Computed values

CaTaO2N [Pmc21] | DFT-r2SCAN | energy above the hull (EAH): 1 meV/atom | crystal binding energy relative to isolated atoms: 6.77 eV per atom | theoretical density: 7.23 g/cm3 | ΔE_f with SOC: -2.668 eV per atom